CuF<sub>4</sub>Sr (I4/mcm, no. 140) by PBEsol → unit-cell volume 336.9 Å³, number of formula units Z 4, volume per atom 14.04 Å³
C<sub>3</sub>S<sub>8</sub> (P-1, no. 2) by HSE06+D3 → unit-cell volume 492.6 Å³, number of formula units Z 2
CsF<sub>6</sub>FrPb<sub>2</sub> (Fm-3m, no. 225) by r2SCAN → unit-cell volume (40 atoms) 909.3 Å³, volume per atom 22.73 Å³
AlAs<sub>2</sub>Ga<sub>3</sub>N<sub>2</sub> (P-4m2, no. 115) by SevenNet-l3i5 (machine-learned potential) (remark: doubtful: it relaxed to a cell whose proportions differ from the given one's by over 8%) → unit-cell volume 131.2 Å³, number of atoms in the cell 8
Tl2Ga2AlN5 (R3m) by r2SCAN+SOC → unit-cell volume (hexagonal axes) 401.1 Å³, number of formula units Z 3, volume per atom 13.37 Å³
GaGe<sub>2</sub>InSe<sub>5</sub> (P3m1, no. 156) by rVV10 → unit-cell volume 218.6 Å³, number of atoms in the cell 9
BiRhO3 (Pnma) by r2SCAN → unit-cell volume 243.4 Å³, number of formula units Z 4
Ge<sub>4</sub>Hf<sub>3</sub>Pt<sub>4</sub>Sc (P-43m, no. 215) by r2SCAN → unit-cell volume 232.1 Å³, number of atoms in the cell 12, volume per atom 19.34 Å³
Mg<sub>5</sub>SSe<sub>2</sub>Te<sub>2</sub> (Cm, no. 8) by PBEsol → unit-cell volume 559.1 Å³, number of atoms in the cell 20
Pb3SnHgTe5 (R3m) by PBEsol → unit-cell volume (hexagonal axes, Z = 3) 948.5 Å³, volume per atom 31.62 Å³
MgAg2SiTe4 (I-4) by PET-MAD-S 1.6 (machine-learned potential) → unit-cell volume (Z = 2) 499.6 Å³
AlCaHSi (P4/nmm, no. 129) by PBEsol → unit-cell volume (8 atoms) 128.6 Å³
CuPS<sub>3</sub> (P4<sub>2</sub>/mnm, no. 136) by PBEsol+U → unit-cell volume 410.1 Å³, number of atoms in the cell 20
Ta2MoIr (P42/mmc) by r2SCAN → unit-cell volume (Z = 2) 131.4 Å³
Ag<sub>2</sub>CdSSe<sub>3</sub>Sn (Amm2, no. 38) by MACE-MPA-0 (machine-learned potential) → unit-cell volume (Z = 4) 902.5 Å³, volume per atom 28.20 Å³
AsGa<sub>4</sub>P<sub>3</sub> (Amm2, no. 38) by PET-OMat-S (machine-learned potential) → unit-cell volume 345.0 Å³, number of formula units Z 2